1. tetragonal O6TiZr2 (space group P4_2/mnm): r²SCAN shifted to the HSE06 gap ordinary-ray index of refraction at a wavelength of 589 nm 2.20, refractive index for 589 nm light polarised parallel to the c-axis 2.32
2. KBaPO4 (space group Pnma): r2SCAN number of electrons in occupied 2p states per O atom 5.2, centroid of the occupied O 2p PDOS (E_VBM = 0) -2.10 eV
3. Rb3CuSi4 (space group Pmmn): r2SCAN splitting of the top two valence bands 0.00 eV
4. orthorhombic CoFeNNiZn (space group Pmmm): PET-OMat-S (machine-learned potential) (remark: doubtful: the cell and its end members may not have kept one structure) excess enthalpy over a mechanical mixture of P4/mmm Fe2NiZnN and P4/mmm Co2NiZnN 6.425 meV per atom
5. tetragonal CdKO2Rb (space group I4mm), +3% biaxial strain parallel to (001): HSE06 calculated VBM–CBM gap 2.99 eV
6. Ba2LaMnSe5 (space group Cmc21), at 300 K: r²SCAN+rVV10 median speed of the phonons responsible for heat conduction along the easiest heat-flow direction 1.5 km/s, median relaxation time of heat-carrying phonons along the highest-κ direction 8.0 ps
7. ZrSiSe (001)/Ca2Si (100): r²SCAN+rVV10 minimum distance across the interface d_min 2.84 angstrom, interface dipole barrier 2.34 eV
8. triclinic C10H12Br4CoN2 (space group P-1): r²SCAN+rVV10 average electron effective mass 20.00 m0
9. tetragonal B2HfTa2 (space group P4/mbm): r2SCAN theoretical density 14.28 g/cm³, formation energy with respect to competing phases 130 meV per atom, crystal binding energy relative to isolated atoms 7.51 eV per atom, DOS(E_F) 0.47 per eV per atom
10. NiZrO3 (space group Pnma): r²SCAN+U site magnetic moment (max.) 1.65 μB, saturation magnetisation μ_0M_s 0.00 T, ferromagnetic stabilization energy relative to the lowest competing magnetic order -36.9 meV per magnetic atom
11. Rb2TcBr5Cl (space group I4mm): r²SCAN + spin-orbit coupling local orbital moment on Cl for spin quantisation along the c axis 0.000 μB, Cl orbital moment for magnetization along [1 −1 0] 0.003 μB
12. orthorhombic N2OSi2 (space group Cmc2_1), Mn hopping between interstitial positions, orthorhombic, doubly positive, unpaired electrons: 5: r2SCAN [0 0 1] migration barrier 0.70 eV
13. In2O, two-dimensional crystal, two monolayers stacked with a 180° twist, indium above indium: r²SCAN+D3(BJ) DOS within ~0.2 eV of E_F 0.114 states/eV per atom
14. cubic BNbRu3 (space group Pm-3m): SevenNet-l3i5 (machine-learned potential) incompressibility 281 GPa
15. tetragonal BLaRh2Zn2 (space group P4/mmm): r2SCAN bulk resistivity at room temperature 20.5 μΩ cm
16. trigonal BiO6ScW(0001) (space group P-31c), outermost layer a half layer of Bi, subsurface 3 O, from the bulk band edges: HSE06 surface ionization energy 5.44 eV